{"formula": "VNiP", "sg": "P-62m", "xc": "DFT-r2SCAN", "largest atom-resolved magnetic moment [μ_B]": 1.29, "magnetic polarization J [T]": 0.53, "absolute DOS spin polarization at EF [%]": 30, "energy of the lowest non-ferromagnetic order relative to the ferromagnetic state [meV per magnetic atom]": 11}
{"formula": "Gd2MgPd2", "sg": "P4/mbm", "xc": "DFT-r2SCAN", "largest atom-resolved magnetic moment [μ_B]": 7.09, "magnetic polarization J [T]": 0.00, "absolute DOS spin polarization at EF [%]": 0.0, "energy of the lowest non-ferromagnetic order relative to the ferromagnetic state [meV per magnetic atom]": -3}
{"formula": "CuMo2O7", "sg": "P-1", "xc": "DFT-r2SCAN", "largest atom-resolved magnetic moment [μ_B]": 0.67, "magnetic polarization J [T]": 0.00, "energy of the lowest non-ferromagnetic order relative to the ferromagnetic state [meV per magnetic atom]": -1}
{"formula": "K5Co2Fe3O10", "sg": "I-42d", "xc": "r2SCAN+U", "largest atom-resolved magnetic moment [μ_B]": 3.67, "magnetic polarization J [T]": 0.00, "energy of the lowest non-ferromagnetic order relative to the ferromagnetic state [meV per magnetic atom]": -310}